We ran PET-MAD-S 1.6 (machine-learned potential) on Sb4GaVO10 [Cm] and found that its volume of the conventional unit cell (Z = 2) is 469.2 Å³ and its volume per atom is 14.66 Å³.
When Ca2SiB2O7 [P-42_1m] is calculated with r²SCANh, the unit cell volume (Z = 2) is 241.0 Å³.
When HgBeF4 [Pmn2_1] is calculated with DFT (r2SCAN), the conventional cell volume (12 atoms) is 147.8 Å³.
When Pb2MgIrO6 [Fm-3m] is calculated with MACE-MPA-0 (machine-learned potential), the unit cell volume (40 atoms) is 513.5 Å³.
We ran PET-OMAD-S (machine-learned potential) on ordered NaCl0.5Br0.5 [Amm2] and found that its conventional cell volume (8 atoms) is 206.4 Å³.
When MgNb2RuSe6 [Pm] is calculated with r²SCAN+rVV10, the conventional cell volume (80 atoms) is 1587 Å³ and the volume per atom is 19.84 Å³.
When LaNiGa2 [Cmmm] is calculated with DFT (r2SCAN), the unit cell volume (Z = 4) is 315.8 Å³.
When CdSnS [P3m1] is calculated with DFT (LDA), the unit-cell volume is 66.01 Å³, the number of formula units Z is 1 and the volume per atom is 22.00 Å³.
We ran vdW-DF-cx on Ti3Co2Ga [P4/mmm] and found that its unit cell volume (6 atoms) is 81.35 Å³.
We ran BEEF-vdW on Ni7Co [R-3m] and found that its conventional cell volume (hexagonal axes) is 268.1 Å³ and its number of formula units Z is 3.
We ran MS2 on α-cristobalite SiO2 [P41212] and found that its unit cell volume (Z = 4) is 172.2 Å³.
When Ti4PdPt3Sn2Si2 [Cmm2] is calculated with DFT-PBEsol, the cell volume is 430.6 Å³, the number of atoms in the cell is 24 and the volume per atom is 17.94 Å³.
We ran DFT (r2SCAN) on K2Au2SnS4 [Fddd] and found that its volume of the conventional unit cell (72 atoms) is 1958 Å³ and its volume per atom is 27.19 Å³.
When fluorite-type nickel disilicide is calculated with DFT (r2SCAN), the unit cell volume is 157.2 Å³ and the number of formula units Z is 4.
We ran DFT-PBEsol on B2PN [P-4m2] and found that its cell volume is 34.43 Å³ and its number of atoms in the cell is 4.
When Ge5SbTe7 [Cm] is calculated with r²SCAN+rVV10, the unit cell volume is 1461 Å³ and the number of atoms in the cell is 52.